DFT results

With DD-RSH-CAM, we obtain for the Ca_i defect in cubic calcium fluoride a double donor level (+1/+2) above Ev of 11.75 eV, a double donor level (+1/+2) below Ec of 1.59 eV, a donor level (0/+1) above Ev of 12.91 eV and a donor level (0/+1) below Ec of 0.43 eV. As measured, VCl2 (P-3m1) has a density of 3.09 g/cm³ (hexagonal). Calculations on CdI2-type vanadium dichloride with r²SCAN+U+rVV10 yield an energy above the ground-state hull of 0.0 meV/atom and a density ρ of 3.13 g/cm³. With r²SCAN, we obtain for strontium molybdate(IV) (space group P4/mmm) a Néel transition temperature of 583 K, a TMF of 766 K, a magnon bandwidth of 308 meV, a spin-wave velocity along the fastest direction of 110 km s⁻¹ and a slowest magnon speed of 52 km s⁻¹. With r²SCAN, we obtain for AuTi3N (space group Pm-3m) an enthalpy of formation of -1.1 eV atom⁻¹. Calculations on the (110) surface of Ca2MnO4 (space group I41/acd) (ending in O over Ca4Mn2O6, from the bulk band edges) with r²SCAN+U yield an E_vac − E_CBM of 3.8 eV. With r²SCAN, we obtain for Heusler AlHfPd2 (space group Fm-3m) a net magnetic moment μ of 0.0 μB/atom. In experiments on Ca(OH)2 (P-3m1), the mean surface energy is 1.18 J/m² (296 K, total surface energy, heat of solution). Calculations on the (110) surface of Ca(OH)2 (space group P21/c) with r²SCAN+rVV10 yield a surface energy γ of 0.6 J m-2. Calculations on CaYMg6 (space group Amm2) with r²SCAN yield a density of states at the Fermi level of 0.66 per eV per atom. Calculations on Ta2Hf3S2Se8 (space group P1) with r²SCAN yield a DOS near EF (about ±0.4 eV) of 0.282 states/eV per atom. Calculations on Cr2O2ClF (space group Pmm2) with r²SCAN+U+rVV10 yield a Cr 3d PDOS per atom integrated over occupied states of 4.1, a mean energy of the filled chromium 3d states measured from the valence band edge of -2.73 eV, an O 2p PDOS per atom integrated over occupied states of 5.0, a mean energy of the filled oxygen 2p states measured from the valence band edge of -4.24 eV, a Cl 3p PDOS per atom integrated over occupied states of 5.4 and a mean energy of the filled chlorine 3p states measured from the valence band edge of -2.95 eV. With r²SCAN, we obtain for Sc3In2GaN6 (space group P3m1) a softest optical mode frequency at q = 0 (negative if unstable) of 58.04 cm⁻¹, an orientation-averaged phonon thermal conductivity at 300 K of 32.84 W m-1 K-1, a κ_lat ⊥ c at 300 K of 41.06 W m-1 K-1 and a mean phonon thermal conductivity κph at 300 K, excluding phonon-isotope scattering of 33.06 W m-1 K-1. In experiments on GaN (wurtzite, P63mc), the bulk modulus is 187 GPa (high-pressure X-ray diffraction). Calculations on zinc-blende gallium(III) nitride (space group F-43m) with r²SCAN yield a K0 of 197 GPa. With DD-RSH-CAM, we obtain for the La_Ti defect in rhombohedral BTO (remark: further charges may be stable) an acceptor level (−1/0) above Ev of 1.32 eV and an acceptor level (−1/0) below Ec of 3.91 eV. Calculations on Y5BSe4 (space group I4/m) with r²SCAN yield a density of states at the Fermi level of 0.30 per eV per atom. Calculations on BaAu2GaGe (space group P4/nmm) with r²SCAN yield a real relative permittivity (n² − k²) at 633 nm of -4.4 and an imaginary part of the dielectric function at 633 nm of 19. Calculations on Co3La2Si5 (space group Ibam) with r²SCAN yield a shear modulus of elasticity of 72.5 GPa, a Young's modulus E of 183 GPa, a Poisson ratio of 0.26, a density ρ of 6.12 g/cm³, a bulk modulus (K) of 126 GPa and an A^U of 0.39. With GGA-PBEsol, we obtain for Al4NPAs2 (space group P-4m2) (remark: doubtful) a total (electronic + ionic) dielectric constant of 13. With r²SCAN+U, we obtain for Cs2CrCl5·4H2O (space group C2/c) an electron DOS effective mass of 6.1 m₀, an effective density of states for electrons at T = 300 K of 3.8e+20 cm⁻³, an energy separation to the next conduction band of the same spin of 0.00 eV, a ΔE from CBM to opposite-spin CBM of 0.94 eV, an effective mass of holes of 16 m₀ and a mdh* of 9.6 m₀. Calculations on uranyl molybdate (space group P2_1/c) with HSE yield a calculated bandgap of 4.2 eV. With GGA-PBEsol, we obtain for Lu3HfZn2Al6 (space group R3m) a mean atomic volume of 18 Å3/atom. With r²SCAN, we obtain for RuHfGe (space group P-62m) a principal component of the electric field gradient at the hafnium site of -7.47 ×10²¹ V/m², a ηQ(Hf) of 0.27, a Hf quadrupolar coupling constant CQ (absolute value) of 609 MHz, a highest zero-field quadrupole resonance frequency of the Hf nuclei of 129 MHz, a principal component of the electric field gradient at the ruthenium site of 2.28 ×10²¹ V/m² and a ηQ(Ru) of 0.18. Calculations on Zn3BeTe4 (space group P-43m) with r²SCAN+rVV10 and r²SCAN (remark: signs depend on the cell's orientation) yield a piezo constant e14 of -0.08 C m⁻². Calculations on Rb2LiZrOF5 (space group I4mm) with GGA-PBEsol (remark: without LO-TO splitting) yield a highest optical phonon frequency at Γ of 732 cm⁻¹. With HSE, we obtain for the Mg_C-V_C associate in diamond (carbon) (remark: Mg_C–v_C(-3) may not be converged) a triple acceptor level (−3/−2) above Ev of 4.25 eV and a triple acceptor level (−3/−2) below Ec of 1.06 eV.